Simulation summary

platinum arsenide (PtAs2) [Pa-3], at 600 K
functional: DFT-r2SCAN
cubic anharmonicity of the forces at classical thermal amplitudes as a percentage of the harmonic term: 16
four-phonon share of heat-carrying phonon scattering in per cent: 5
coherence contribution to lattice thermal conductivity in percent: 1